Simulation summary

Cd(N2H5)2(SO4)2 in P-1; r²SCAN+rVV10; formation energy from the elements: -0.9 eV/atom
WMoO6 in R3m; r2SCAN; bandgap pressure coefficient αP: -28.5 meV/GPa; calculated ∂Eg/∂(ln V): 3.93 eV; calculated rate of change of the minimum vertical gap with the natural logarithm of volume: 4.05 eV; bulk modulus: 138 GPa
HoBi(AsO4)2 in I-4m2; r2SCAN; effective mass of electrons: 0.60 m0
ZnGaCr4Se8 in F-43m; r²SCAN with spin–orbit coupling; net spin magnetization: 0.50 T
ZrRhIr in P63/mmc; r2SCAN; Zr 4d PDOS at EF (states/eV/Zr atom): 0.36; Rh 4d PDOS at EF (states/eV/Rh atom): 0.54; Ir 5d PDOS at EF (states/eV/Ir atom): 0.61
MnSc6O12 in R-3; r²SCAN+U shifted to the HSE06 gap; long-wavelength index of refraction: 2.57; electronic contribution to the dielectric constant: 6.60; refractive index at 589 nm: 3.05; Δn (long-wavelength limit): 0.578; birefringence value (Δn) at λ = 589 nm: 1.470; direct-transition absorption onset at α = 1 × 10⁴ cm⁻¹: 1.34 eV
TaWIr2 in Pmma; r2SCAN; ε′(633 nm): 8.7; imaginary permittivity ε″ at 633 nm: 21
rock-salt AgCl in Fm-3m, (110) surface, ending in AgCl over AgCl; r2SCAN; Ag surface-atom displacement along the outward normal, referenced to the slab center: -1.57 angstrom; Cl surface-atom displacement along the outward normal, referenced to the slab center: 0.85 angstrom
CaAg2SnS4 in I222; r2SCAN; bulk modulus K: 32 GPa
MgCdZn4S6 in Cm; HSE06; calculated electronic band gap: 3.2 eV
Cu2WS4 on HfNBr; r²SCAN+rVV10 with HSE06 band edges (remark: this method failed a lab check: barrier for holes); band offset VBM(HfNBr) − VBM(Cu2WS4): -0.621 eV
P42/mnm SnO2(110) on Cmcm CaSO4(100); r²SCAN+rVV10 with HSE06 band edges; band offset VBM(SnO2) − VBM(CaSO4): 0.323 eV; band offset CBM(SnO2) − CBM(CaSO4): -5.04 eV
glassy AlLaHfOx (Al:La:Hf = 60:25:15); r²SCAN+rVV10 (remark: a learned potential made the glass); density ρ: 5.186 g/cm3; elastic modulus: 118.670 GPa; average cation coordination number: 5.446; bond length averaged over all bonds: 2.100 angstrom; ΔEf: -3.456 eV/atom
Sc7Al3 in Immm; r2SCAN; G: 44 GPa; Young's modulus E: 109 GPa
BaTcF6 in R-3; r2SCAN; magnetic Curie temperature: 0.31 K; molecular-field ordering temperature: 0.47 K; Weiss temperature θW: 0.47 K; magnon bandwidth: 0.17 meV; spin-wave stiffness coefficient: 0.23 meV Å²; exchange stiffness constant Aex: 0.00 pJ/m
ZrRuPtIn in F-43m; r2SCAN; free-carrier plasma frequency: 3.80 eV; rms Fermi velocity ⟨v_F²⟩^(1/2): 5.03 ×10⁵ m/s; ρ0λ product: 17.8 ×10⁻¹⁶ Ω m²
CaPt(BO3)2 in R-3; r2SCAN; hull distance: 10 meV per atom; cohesive energy: 5.95 eV/atom; density ρ: 5.51 g/cm3; formation energy with SOC: -2.242 eV/atom
Sn3Bi in Immm; r²SCAN+rVV10; ε′(633 nm): -33; imaginary permittivity ε″ at 633 nm: 19
Au2ZnCl4 in I-4; r2SCAN; formation energy from the elements: -0.5 eV/atom
C16H10N2O3 in P-1; r²SCAN+rVV10; effective mass of electrons: 8.80 m0
C14H12Br2N2Pb in C2/c; r²SCAN+rVV10; density ρ: 2.59 g/cm3
B4C in Cm, 300 K; r2SCAN; frequency at which the normalised accumulated lattice thermal conductivity reaches 50%: 176 cm-1; frequency at which the normalised accumulated lattice thermal conductivity reaches 90%: 306 cm-1
Y8CSe3S3 in R-3m; r2SCAN; interband ε2 at 3 eV: 4.5; interband ε2 at 5 eV: 5.9
Ba4Mg3Ag in P4/mmm; r2SCAN; shortest Ba–Ag distance: 3.60 angstrom; shortest Ba–Mg distance: 3.76 angstrom
SrZn2Ti2O7 in Imm2; r2SCAN; max. phonon frequency: 836 cm-1; highest long-wavelength LO phonon frequency ωLO: 816 cm-1; phonon band center: 346 cm-1; Debye temperature ΘD based on the mean phonon frequency ⟨ω⟩: 663 K; width of the largest phonon bandgap: 0 cm-1; zero-point energy correction: 64.3 meV per atom
GaAlTeSe2 in Cc; r²SCAN+rVV10; bulk modulus K: 37 GPa
In2AsP in P-4m2, As-on-P antisite defect, at the allowed chemical potentials that minimize its formation energy; r²SCAN+rVV10 with HSE06 band edges; defect formation energy at mid-gap: -0.04 eV
WTi5Al2 in P-4m2; HSEsol (remark: doubtful); cell volume per atom: 16 Å^3/atom
Cu2SiSe3 in Cc, Ni on Cu's site, site 4a at 0.01 0.25 0.5; r²SCAN with HSE06 band edges; number of unpaired electrons in the +1 charge state: 2; number of unpaired electrons in the 0 charge state: 1; number of unpaired electrons in the -1 charge state: 0.00
YPtGeSi in Cmcm; r2SCAN; zz component of the Y electric-field-gradient tensor in its principal axis system: 3.01 ×10²¹ V/m²; asymmetry parameter η of the Y EFG tensor: 0.10; zz component of the Ge electric-field-gradient tensor in its principal axis system: 8.78 ×10²¹ V/m²; asymmetry parameter η of the Ge EFG tensor: 0.50; Ge NQCC (absolute value): 41.6 MHz; highest zero-field quadrupole resonance frequency of the Ge nuclei: 6.80 MHz
Ba2Zn4InGe3 in P-4m2; r²SCAN+D3(BJ)-ATM+SOC; mean density of states in a window of roughly ±0.4 eV centred on EF: 0.264 states/eV per atom
Rb3Ag3MgCl8 in R-3m; r²SCAN+rVV10; formation energy from the elements: -1.6 eV/atom